Within HSE, rhombohedral Al₄CdAs₄Te [R3m] is found to have a computed bandgap of 1.43 eV.

Within r2SCANh, triclinic Bi₃LaGe₅HBO₁₇ [P1] is found to have a computed bandgap of 4.42 eV.

Within TM, tetragonal MoLi₂Te₄ [I4̄2m] (at 2 gigapascals) (remark: doubtful: the gap is so narrow that the bands may be crossed or inverted) is found to have a computed bandgap of 0.05 eV.

Within r2SCAN+D3(BJ)-ATM, trigonal SnAlV₆ [P3̄] is found to have a computed bandgap of 0.00 eV.

monoclinic N₂H₈Ge₇O₁₅ [C2/c] was studied in HSE, where its computed bandgap equals 4.89 eV.

orthorhombic C₂HgN₂S₂ [Cmce] was studied in GW (G0W0@HSE06), where its computed bandgap equals 3.47 eV.

AlSnO3 [P-31m] was studied in r²SCAN, where its computed bandgap equals 2.64 eV.

Within HSE, monoclinic MoTa₂K₂TeO₁₂ [C2] is found to have a computed bandgap of 4.18 eV.